Simulation summary

With PBE0, we obtain for a sulfur–zirconium defect pair (SN–ZrAl) in AlN a binding energy ((S(N)-Zr(Al)) (q = +2) formed from S(N) (q = +1) + Zr(Al) (q = +1), positive = bound) of -0.74 eV, a binding energy ((S(N)-Zr(Al)) (q = +1) formed from S(N) (q = +1) + Zr(Al) (q = 0), positive = bound) of 0.38 eV, a binding energy ((S(N)-Zr(Al)) (q = 0) formed from S(N) (q = +1) + Zr(Al) (q = -1), positive = bound) of 1.26 eV and a binding energy ((S(N)-Zr(Al)) (q = -1) formed from S(N) (q = 0) + Zr(Al) (q = -1), positive = bound) of 1.00 eV.

With DFT (r2SCAN), we obtain for a lanthanum–magnesium defect pair (LaHf–MgHf) in ferroelectric orthorhombic HfO2 a binding energy ((La(Hf)-Mg(Hf)) (q = -3) formed from La(Hf) (q = -1) + Mg(Hf) (q = -2), positive = bound) of -0.17 eV.

Calculations on an aluminum–hafnium defect pair (AlGa–HfGa) in β-Ga2O3 (C2/m) with PBE0 yield a binding energy ((Al(Ga)-Hf(Ga)) (q = +1) formed from Al(Ga) (q = 0) + Hf(Ga) (q = +1), positive = bound) of 0.03 eV.

With hybrid DFT (HSE06), we obtain for Hf on Zr's site next to interstitial F in monoclinic ZrO2 (P21/c) (remark: Hf_Zr–F_i can rearrange into a lower defect; the host may rearrange around F_i(0); F_i can rearrange into a lower defect) a binding energy (neutral defects, positive = bound) of -0.12 eV.

Calculations on a silicon–silicon defect pair (SiGe–SiGe) in α-quartz GeO2 with DFT (r2SCAN) yield a binding energy ((Si(Ge)-Si(Ge)) (q = 0) formed from Si(Ge) (q = 0) + Si(Ge) (q = 0), positive = bound) of 0.01 eV.

With DFT (r2SCAN), we obtain for a magnesium–magnesium defect pair (MgCu–MgCu) in cuprite (Cu2O) a binding energy ((Mg(Cu)-Mg(Cu)) (q = +2) formed from Mg(Cu) (q = +1) + Mg(Cu) (q = +1), positive = bound) of 0.03 eV.

Calculations on F on O's site next to a vacancy of Si in Si2N2O (Cmc21) with DFT (r2SCAN) (remark: the host may rearrange around F_O–v_Si(0); v_Si can rearrange into a lower defect) yield a binding energy ((F(O)-V(Si)) (q = 0) formed from F(O) (q = +1) + V(Si) (q = -1), positive = bound) of 3.67 eV.

Calculations on a magnesium–sulfur defect pair (MgC–SC) in C (Fd-3m) with hybrid DFT (HSE06) yield a binding energy ((Mg(C)-S(C)) (q = +2) formed from Mg(C) (q = 0) + S(C) (q = +2), positive = bound) of 2.46 eV, a binding energy ((Mg(C)-S(C)) (q = +1) formed from Mg(C) (q = -1) + S(C) (q = +2), positive = bound) of 4.24 eV, a binding energy ((Mg(C)-S(C)) (q = 0) formed from Mg(C) (q = -1) + S(C) (q = +1), positive = bound) of 5.66 eV and a binding energy ((Mg(C)-S(C)) (q = -2) formed from Mg(C) (q = -2) + S(C) (q = 0), positive = bound) of 1.86 eV.

Calculations on a fluorine–zirconium defect pair (FO–ZrSc) in cubic Sc2O3 (Ia-3) with DFT (r2SCAN) yield a binding energy ((F(O)-Zr(Sc)) (q = +2) formed from F(O) (q = +1) + Zr(Sc) (q = +1), positive = bound) of -0.48 eV, a binding energy ((F(O)-Zr(Sc)) (q = +1) formed from F(O) (q = +1) + Zr(Sc) (q = 0), positive = bound) of 0.00 eV, a binding energy ((F(O)-Zr(Sc)) (q = 0) formed from F(O) (q = +1) + Zr(Sc) (q = -1), positive = bound) of 0.38 eV, a binding energy ((F(O)-Zr(Sc)) (q = -1) formed from F(O) (q = 0) + Zr(Sc) (q = -1), positive = bound) of 0.20 eV and a binding energy ((F(O)-Zr(Sc)) (q = -2) formed from F(O) (q = -1) + Zr(Sc) (q = -1), positive = bound) of 0.04 eV.

With hybrid DFT (HSE06), we obtain for an arsenic–arsenic defect pair (AsSi–AsSi) in 4H-SiC (remark: a level of As_Si–As_Si(0) may be missing) a binding energy ((As(Si)-As(Si)) (q = 0) formed from As(Si) (q = +1) + As(Si) (q = +1) + 2 e⁻, positive = bound) of -0.19 eV.

With hybrid DFT (HSE06), we obtain for Te on Si's site next to a vacancy of Si in diamond cubic Si (Fd-3m) (remark: the host may rearrange around v_Si(-2)) a binding energy (n-type limit, EF = Ec, positive = bound) of 2.77 eV.

With PBE0, we obtain for a silicon–silicon defect pair (SiY–SiY) in cubic Y2O3 (remark: the host may rearrange around Si_Y–Si_Y(-2)) a binding energy ((Si(Y)-Si(Y)) (q = -2) formed from Si(Y) (q = -1) + Si(Y) (q = -1), positive = bound) of 0.67 eV.

With hybrid DFT (HSE06), we obtain for a tantalum–yttrium defect pair (TaHf–YHf) in HfZrO4 (Pc) (ordered mixed crystal) a binding energy ((Ta(Hf)-Y(Hf)) (q = +1) formed from Ta(Hf) (q = +1) + Y(Hf) (q = 0), positive = bound) of 0.05 eV, a binding energy ((Ta(Hf)-Y(Hf)) (q = 0) formed from Ta(Hf) (q = +1) + Y(Hf) (q = -1), positive = bound) of 0.23 eV and a binding energy ((Ta(Hf)-Y(Hf)) (q = -1) formed from Ta(Hf) (q = 0) + Y(Hf) (q = -1), positive = bound) of 0.05 eV.

With DFT (r2SCAN), we obtain for a nitrogen–nitrogen defect pair (NP–NP) in InP a binding energy ((N(P)-N(P)) (q = 0) formed from N(P) (q = 0) + N(P) (q = 0), positive = bound) of -0.12 eV.

With hybrid DFT (HSE06), we obtain for a carbon–silicon defect pair (CGe–SiGe) in Ge a binding energy (p-type limit, EF = Ev, positive = bound) of 0.11 eV, a binding energy (EF = Ev + Eg/2, positive = bound) of 0.11 eV, a binding energy (n-type limit, EF = Ec, positive = bound) of 0.11 eV and a binding energy (neutral defects, positive = bound) of 0.11 eV.

Calculations on a vacancy–hydrogen defect pair (V(Zn)–H(i)) in ZnSe with hybrid DFT (HSE06) yield a binding energy (EF = Ev + Eg/2, positive = bound) of 1.88 eV, a binding energy (n-type limit, EF = Ec, positive = bound) of 0.48 eV and a binding energy (neutral defects, positive = bound) of 3.11 eV.